Calculated properties

According to r2SCAN with spin–orbit coupling, quaternary Heusler CrFeCoGa in F-43m has an orbital moments (spins along a, Cr) of -0.017 μB, an orbital moments (spins along a, Fe) of 0.040 μB and an orbital moments (spins along a, Co) of 0.050 μB.
According to r²SCAN, triclinic Pu2Te4O11Cl2 in P-1 has an effective density of valence states at 300 K of 1.6e+20 per cm³, a distance to the next valence band of its spin of 0.03 eV and a distance to the valence top of the other spin of 0.57 eV.
According to r2SCAN+rVV10, orthorhombic HfTa2Se4 in Pnnm has a bulk modulus of 115 GPa.
According to HSE, rhombohedral Cs2RbAu3Sb2 in R-3m has a calculated least direct gap of 1.89 eV, a calculated band gap with spin-orbit coupling of 1.63 eV and a calculated least direct gap with spin-orbit coupling of 1.87 eV.
According to r²SCAN, monoclinic K3SmEr2O6 in C2/m has an electron mass (at 5° from [101]) of 0.67 m_e, an electron mass (along b) of 0.70 m_e and an electron mass (at 10° from [10−1]) of 0.72 m_e.
According to r2SCAN+rVV10 with HSE06 band edges, La on the Sr site (LaSr) in monoclinic SrBi2O4 in C2/m (at the chemical potential limit most favorable to the defect) (remark: further charges may be stable) has a formation energy with Fermi level at valence band top (charge +1) of -2.34 eV and a formation energy with Fermi level at valence band top (charge 0) of 1.36 eV.
At the r²SCAN level, monoclinic Zr2CuAs in P2_1/m shows a states at the Fermi level per eV per atom of its element (Zr 4d) of 1.07, a states at the Fermi level per eV per atom of its element (Cu 3d) of 0.18, a states at the Fermi level per eV per atom of its element (As 4s) of 0.010 and a states at the Fermi level per eV per atom of its element (As 4p) of 0.073.
According to r2SCAN+rVV10, rhombohedral ordered Rb0.5Na0.5CdBr3 in R3 has a mean electron mass of 0.34 electron masses.